{"formula": "SnSe, doped with 10^20.2 cm⁻³ Na, grown at 700 °C with anion share 0.6", "xc": "VASP (PBEsol with hybrid band edges)", "remark": "in holes, at the solubility limit", "log10 of the maximum achievable doping in cm⁻³": 20.29}
{"formula": "Si:Ga (N_Ga = 10^19.71 cm⁻³, T_growth = 1200 °C)", "xc": "VASP (PBEsol with hybrid band edges)", "remark": "in holes, at the solubility limit", "log10 of the maximum achievable doping in cm⁻³": 20.04}
{"formula": "SiGe grown at 850 °C with 10% Ge and Be doping of 10^20.2 cm⁻³", "xc": "HSE (25% exact exchange in Si, 33% in Ge) defect energies with mass action", "remark": "in holes, at the solubility limit", "log10 of the maximum achievable doping in cm⁻³": 15.19}
{"formula": "CuAlO2 with Li impurities at 10^15 cm⁻³, obtained under growth conditions of T = 1100 °C, anion share 1 and Cu share 0.5", "xc": "VASP (PBEsol)", "remark": "in holes, at the solubility limit", "log10 of the maximum achievable doping in cm⁻³": 20.20}
{"formula": "BAs grown at 800 °C (anion share 0.5) with Be at a doping level of 10^19 cm⁻³", "xc": "VASP (PBEsol)", "remark": "in holes, at the solubility limit", "log10 of the maximum achievable doping in cm⁻³": 19.67}
{"formula": "SnS grown at 300 °C (anion share 1) with Na at a doping level of 10^19.7 cm⁻³", "xc": "Our DFT code (r2SCAN)", "remark": "in holes, at the solubility limit", "log10 of the maximum achievable doping in cm⁻³": 20.09}
{"formula": "4H-SiC, doped with 10^20.1 cm⁻³ Al and 10^19.6 cm⁻³ Sn, grown at 2200 °C with anion share 1", "xc": "Our DFT code (r2SCAN)", "remark": "in holes, at the solubility limit", "log10 of the maximum achievable doping in cm⁻³": 20.65}
{"formula": "Ge:Ga (N_Ga = 10^20.3 cm⁻³, T_growth = 550 °C)", "xc": "VASP (PBEsol with hybrid band edges)", "remark": "in holes, at the solubility limit", "log10 of the maximum achievable doping in cm⁻³": 20.33}
{"formula": "CdTe, doped with 10^17.75 cm⁻³ Li, grown at 1000 °C with anion share 0.2", "xc": "Our DFT code (r2SCAN)", "remark": "in holes, at the solubility limit", "log10 of the maximum achievable doping in cm⁻³": 18.86}
{"formula": "ZnTe grown at 1000 °C (anion share 0.65) with As at a doping level of 10^17.4 cm⁻³", "xc": "VASP (PBEsol with hybrid band edges)", "remark": "in holes, at the solubility limit", "log10 of the maximum achievable doping in cm⁻³": 18.99}
{"formula": "crystal of SnO with sodium doping of 10^20.1 per cm³, thermally annealed at 275 °C following 400 °C growth at anion share 1 under hydrogen at 10^−2.5 bar", "xc": "VASP (PBEsol)", "remark": "hydrogen from H2 or its compound with the anion, whichever gives it the lower chemical potential; in holes, at the solubility limit", "log10 of the maximum achievable doping in cm⁻³": 19.36}
{"formula": "4H-SiC crystal grown in hydrogen (10^−1 bar, 1550 °C, anion share 1) with In incorporated at 10^16.7 cm⁻³", "xc": "VASP (PBEsol)", "remark": "hydrogen from H2 or its compound with the anion, whichever gives it the lower chemical potential; in holes, at the solubility limit", "log10 of the maximum achievable doping in cm⁻³": 13.15}
{"formula": "GaAs grown at 900 °C (anion share 0.5) with Be at a doping level of 10^20.18 cm⁻³", "xc": "VASP (PBEsol)", "remark": "in holes, at the solubility limit", "log10 of the maximum achievable doping in cm⁻³": 20.77}